Formula; Symmetry; Method; Remark; Result
BaPb₃V₂O₈; Amm2; GGA-PBEsol; another spin order may be lower; magnetic moment 1.74 μB per formula unit
SrO₂ (strontium dioxide); Pnma; r²SCAN+rVV10; -; net magnetic moment 0.00 μB per formula unit